With r2SCAN+rVV10, we obtain for PaRb2S3 (No. 12) an energy above hull of 0.0 meV/atom, a cohesive energy of 4.73 eV/atom, a density of 4.58 g/cm³ and a formation energy with spin-orbit coupling of -1.765 eV/atom.
With r2SCAN+U, we obtain for Y2NiRuO6 (P21/c) an elastic constant (C46) of 0.1 GPa.
With r2SCAN meta-GGA, we obtain for YScMn2Si2 (P4mm) a shear modulus of 64.3 GPa, a Young's modulus of 155 GPa, a Poisson ratio of 0.21, a density of 4.60 g/cm³, a hydrostatic bulk modulus of 88.8 GPa and a universal anisotropy index of 0.12.
Calculations on S3SeVZr (No. 6) with rVV10 yield a net magnetic moment of 0.17 μB/atom.
Calculations on the NiAs-type BaO (10-10) surface (No. 194) (13.0 Å thick film) with HISS (remark: doubtful: it includes the strain energy of another functional's geometry) yield a surface energy of 0.68 J/m2.
Calculations on Cr2S3 (No. 11) (T = 300 K) with r2SCAN meta-GGA yield a lattice thermal conductivity of 13 W/(m K), an isotopically pure lattice thermal conductivity of 13 W/(m K), a lattice thermal conductivity in 100 nm grains of 7.4 W/(m K), a lattice thermal diffusivity of 6.1 mm²/s, an isochoric heat capacity of 2.07 MJ/(m³ K) and a heat capacity weighted anharmonic linewidth percent of frequency of 0.70. As measured, Cr2S3 (phase not stated) has a thermal conductivity of 2.43 W/(m K).
Calculations on a (010) thin film of SnTa5 (around 14 Å thick, {110} surface in the parent cubic setting, substitutional V on the outermost Ta sites) with r2SCAN meta-GGA yield a net magnetic moment of 0.61 μB/atom.
With DFT (PBEsol), we obtain for a (10-11) thin film of Fe3GeSn (~8 Å thick, indexed on the ordered crystal's axes, outermost Fe replaced by Ru) a mean distance to the nearest neighbour of 2.486 Å, a height between the outermost atoms of 7.570 Å and a distance from a replaced site to the nearest atom of the rest of the film of 2.465 Å.
Calculations on the ZrSi2(010) (Cmcm)/Ca4Sb2O(001) (I4/mmm) interface with r2SCAN+rVV10 yield a shortest distance across of 2.92 Å and an interface dipole of 1.38 eV.
Calculations on a random solid solution of Ta2O4.667Se0.333 (No. 15) with r2SCAN meta-GGA (remark: The cell didn't keep the structure that is given, since its atoms moved up to 0.9 Å from their sites, so its values are those of a distorted form) yield a mean lengths of the given structures bonds (Ta–O) of 2.02 Å and a mean lengths of the given structures bonds (Ta–Se) of 2.51 Å.
Calculations on CaO2 (No. 139) with HSE06 hybrid DFT yield a calculated least direct gap of 5.05 eV.
With r2SCAN meta-GGA, we obtain for Al8La3Mg (No. 160) a mean Bader basin volume (La) of 23.5 Å³, a mean Bader basin volume (Mg) of 8.4 Å³ and a mean Bader basin volume (Al) of 22.5 Å³.